| Formula | Space group | Case | Method | Result |
|---|---|---|---|---|
| Ba2O6SbSn | Fm-3m | recoil-free γ-ray resonance absorption by tin-119 | r²SCAN | Sn IS vs. CaSnO3 or SnO2 0.98 mm/s; Sn quadrupole splitting 0.00 mm/s |
| Sr3SnTe4 | P4/mmm | 119Sn Mössbauer spectrum | r2SCAN+rVV10 | Sn IS vs. CaSnO3 or SnO2 3.70 mm/s; Sn quadrupole splitting -0.13 mm/s; electric field gradient Vzz at Sn 1.58 ×10²¹ V/m²; asymmetry parameter of the electric field gradient at Sn 0.00 |
| Au5Ca2Sn | I4mm | recoil-free γ-ray resonance absorption by tin-119 | r²SCAN | Sn IS vs. CaSnO3 or SnO2 2.15 mm/s; Sn quadrupole splitting -0.27 mm/s; electric field gradient Vzz at Sn 3.27 ×10²¹ V/m²; asymmetry parameter of the electric field gradient at Sn 0.00 |
| Ca3P2Pd4Sn2 | P-3m1 | recoil-free γ-ray resonance absorption by tin-119 | r²SCAN | Sn IS vs. CaSnO3 or SnO2 1.96 mm/s; Sn quadrupole splitting 0.33 mm/s; electric field gradient Vzz at Sn -4.03 ×10²¹ V/m²; asymmetry parameter of the electric field gradient at Sn 0.00 |
| BiOSc4Sn | Cmcm | recoil-free γ-ray resonance absorption by tin-119 | r²SCAN | Sn IS vs. CaSnO3 or SnO2 1.68 mm/s; Sn quadrupole splitting 0.16 mm/s; electric field gradient Vzz at Sn -1.76 ×10²¹ V/m²; asymmetry parameter of the electric field gradient at Sn 0.84 |
| Ga2Sn2Sr | I4/mmm | recoil-free γ-ray resonance absorption by tin-119 | r²SCAN | Sn IS vs. CaSnO3 or SnO2 2.37 mm/s; Sn quadrupole splitting 1.40 mm/s; electric field gradient Vzz at Sn -16.9 ×10²¹ V/m²; asymmetry parameter of the electric field gradient at Sn 0.00 |
| AgIn4S8Sn | R3m | recoil-free γ-ray resonance absorption by tin-119 | r²SCAN | Sn IS vs. CaSnO3 or SnO2 2.37 mm/s; Sn quadrupole splitting 0.18 mm/s; electric field gradient Vzz at Sn -2.15 ×10²¹ V/m²; asymmetry parameter of the electric field gradient at Sn 0.00 |
| Cl8IrK3Sn | Pmn21 | recoil-free γ-ray resonance absorption by tin-119 | r2SCAN+rVV10 | Sn IS vs. CaSnO3 or SnO2 1.94 mm/s; Sn quadrupole splitting 2.26 mm/s; electric field gradient Vzz at Sn -27.2 ×10²¹ V/m²; asymmetry parameter of the electric field gradient at Sn 0.13 |
| BaBr6In2Sn | R3 | recoil-free γ-ray resonance absorption by tin-119 | r2SCAN+rVV10 | Sn IS vs. CaSnO3 or SnO2 3.98 mm/s; Sn quadrupole splitting 0.35 mm/s; electric field gradient Vzz at Sn -4.22 ×10²¹ V/m²; asymmetry parameter of the electric field gradient at Sn 0.00 |
| CuHfS4Sn | Imma | recoil-free γ-ray resonance absorption by tin-119 | r²SCAN | Sn IS vs. CaSnO3 or SnO2 2.58 mm/s; Sn quadrupole splitting -0.22 mm/s; electric field gradient Vzz at Sn 2.63 ×10²¹ V/m²; asymmetry parameter of the electric field gradient at Sn 0.31 |
| La4P2Sn | Cmcm | recoil-free γ-ray resonance absorption by tin-119 | r2SCAN+rVV10 | Sn IS vs. CaSnO3 or SnO2 1.93 mm/s; Sn quadrupole splitting 0.70 mm/s; electric field gradient Vzz at Sn -8.36 ×10²¹ V/m²; asymmetry parameter of the electric field gradient at Sn 0.25 |
| Sr8In2Sn | Immm | 119Sn Mössbauer spectrum | r²SCAN | Sn IS vs. CaSnO3 or SnO2 1.83 mm/s; Sn quadrupole splitting 0.65 mm/s; electric field gradient Vzz at Sn -7.74 ×10²¹ V/m²; asymmetry parameter of the electric field gradient at Sn 0.19 |
| CuSe4SnZn2 | I-42m | recoil-free γ-ray resonance absorption by tin-119 | r2SCAN+rVV10 | Sn IS vs. CaSnO3 or SnO2 3.05 mm/s; Sn quadrupole splitting 0.21 mm/s; electric field gradient Vzz at Sn -2.48 ×10²¹ V/m²; asymmetry parameter of the electric field gradient at Sn 0.00 |
| CaInSn | P21/c | recoil-free γ-ray resonance absorption by tin-119 | r²SCAN | Sn IS vs. CaSnO3 or SnO2 2.09 mm/s; Sn quadrupole splitting -0.94 mm/s; electric field gradient Vzz at Sn 10.7 ×10²¹ V/m²; asymmetry parameter of the electric field gradient at Sn 0.65 |
| AlSb4SnZr10 | I422 | recoil-free γ-ray resonance absorption by tin-119 | r²SCAN | Sn IS vs. CaSnO3 or SnO2 1.61 mm/s; Sn quadrupole splitting -0.59 mm/s; electric field gradient Vzz at Sn 7.18 ×10²¹ V/m²; asymmetry parameter of the electric field gradient at Sn 0.00 |
| Ba2S2Se2Sn | P21/m | recoil-free γ-ray resonance absorption by tin-119 | r2SCAN+rVV10 | Sn IS vs. CaSnO3 or SnO2 1.34 mm/s; Sn quadrupole splitting 0.17 mm/s; electric field gradient Vzz at Sn -1.98 ×10²¹ V/m²; asymmetry parameter of the electric field gradient at Sn 0.38 |
| FrKO3Sn | C2/c | recoil-free γ-ray resonance absorption by tin-119 | r²SCAN | Sn IS vs. CaSnO3 or SnO2 0.48 mm/s; Sn quadrupole splitting -0.85 mm/s; electric field gradient Vzz at Sn 9.12 ×10²¹ V/m²; asymmetry parameter of the electric field gradient at Sn 0.89 |
| CaPd4Sn2Y | P-6m2 | recoil-free γ-ray resonance absorption by tin-119 | r²SCAN | Sn IS vs. CaSnO3 or SnO2 1.68 mm/s; Sn quadrupole splitting -1.51 mm/s; electric field gradient Vzz at Sn 18.2 ×10²¹ V/m²; asymmetry parameter of the electric field gradient at Sn 0.00 |
| La5RuSn3 | P63/mcm | recoil-free γ-ray resonance absorption by tin-119 | r²SCAN | Sn IS vs. CaSnO3 or SnO2 1.99 mm/s; Sn quadrupole splitting -1.31 mm/s; electric field gradient Vzz at Sn 14.9 ×10²¹ V/m²; asymmetry parameter of the electric field gradient at Sn 0.64 |
| K2HgSn | Cmcm | 119Sn Mössbauer spectrum | r²SCAN | Sn IS vs. CaSnO3 or SnO2 2.10 mm/s; Sn quadrupole splitting 0.75 mm/s; electric field gradient Vzz at Sn -9.00 ×10²¹ V/m²; asymmetry parameter of the electric field gradient at Sn 0.08 |
| In3IrSn | C2/m | recoil-free γ-ray resonance absorption by tin-119 | r²SCAN | Sn IS vs. CaSnO3 or SnO2 2.13 mm/s; Sn quadrupole splitting -1.23 mm/s; electric field gradient Vzz at Sn 14.8 ×10²¹ V/m²; asymmetry parameter of the electric field gradient at Sn 0.18 |
| GaSnY2 | Amm2 | recoil-free γ-ray resonance absorption by tin-119 | r²SCAN | Sn IS vs. CaSnO3 or SnO2 1.78 mm/s; Sn quadrupole splitting 0.81 mm/s; electric field gradient Vzz at Sn -9.60 ×10²¹ V/m²; asymmetry parameter of the electric field gradient at Sn 0.34 |
| Au2Sc3Sn3 | P-62m | recoil-free γ-ray resonance absorption by tin-119 | r²SCAN | Sn IS vs. CaSnO3 or SnO2 1.98 mm/s; Sn quadrupole splitting 0.75 mm/s; electric field gradient Vzz at Sn -8.91 ×10²¹ V/m²; asymmetry parameter of the electric field gradient at Sn 0.30 |
| F6Na2PbSn | R3 | recoil-free γ-ray resonance absorption by tin-119 | r²SCAN | Sn IS vs. CaSnO3 or SnO2 3.56 mm/s; Sn quadrupole splitting 1.86 mm/s; electric field gradient Vzz at Sn -22.4 ×10²¹ V/m²; asymmetry parameter of the electric field gradient at Sn 0.00 |
| Pt2SnBi | Pmmn | 119Sn Mössbauer spectrum | r²SCAN | Sn IS vs. CaSnO3 or SnO2 1.73 mm/s; Sn quadrupole splitting -0.51 mm/s; electric field gradient Vzz at Sn 6.15 ×10²¹ V/m²; asymmetry parameter of the electric field gradient at Sn 0.11 |
| BaMn2Sn2 | I4/mmm | recoil-free γ-ray resonance absorption by tin-119 | r²SCAN | Sn IS vs. CaSnO3 or SnO2 1.82 mm/s; Sn quadrupole splitting -1.64 mm/s; electric field gradient Vzz at Sn 19.8 ×10²¹ V/m²; asymmetry parameter of the electric field gradient at Sn 0.00 |
| Cl6LaSnTl | P-31c | recoil-free γ-ray resonance absorption by tin-119 | r2SCAN+rVV10 | Sn IS vs. CaSnO3 or SnO2 4.36 mm/s; Sn quadrupole splitting -0.12 mm/s; electric field gradient Vzz at Sn 1.47 ×10²¹ V/m²; asymmetry parameter of the electric field gradient at Sn 0.00 |
| SiSn6Ti10 | P-31m | recoil-free γ-ray resonance absorption by tin-119 | r²SCAN | Sn IS vs. CaSnO3 or SnO2 1.69 mm/s; Sn quadrupole splitting -1.05 mm/s; electric field gradient Vzz at Sn 11.3 ×10²¹ V/m²; asymmetry parameter of the electric field gradient at Sn 0.88 |
| Br2Cu3F6Sn | C2/m | recoil-free γ-ray resonance absorption by tin-119 | r²SCAN | Sn IS vs. CaSnO3 or SnO2 -0.16 mm/s; Sn quadrupole splitting 1.00 mm/s; electric field gradient Vzz at Sn -12.0 ×10²¹ V/m²; asymmetry parameter of the electric field gradient at Sn 0.06 |
| AgF5Sn | C2/c | recoil-free γ-ray resonance absorption by tin-119 | r²SCAN | Sn IS vs. CaSnO3 or SnO2 -0.18 mm/s; Sn quadrupole splitting -1.62 mm/s; electric field gradient Vzz at Sn 19.4 ×10²¹ V/m²; asymmetry parameter of the electric field gradient at Sn 0.16 |
| Ag2Ca5Sn | I4/mcm | recoil-free γ-ray resonance absorption by tin-119 | r²SCAN | Sn IS vs. CaSnO3 or SnO2 1.88 mm/s; Sn quadrupole splitting -0.26 mm/s; electric field gradient Vzz at Sn 3.16 ×10²¹ V/m²; asymmetry parameter of the electric field gradient at Sn 0.00 |
| AcF7Sn | P21 | recoil-free γ-ray resonance absorption by tin-119 | r²SCAN | Sn IS vs. CaSnO3 or SnO2 -0.36 mm/s; Sn quadrupole splitting -0.09 mm/s; electric field gradient Vzz at Sn 1.08 ×10²¹ V/m²; asymmetry parameter of the electric field gradient at Sn 0.59 |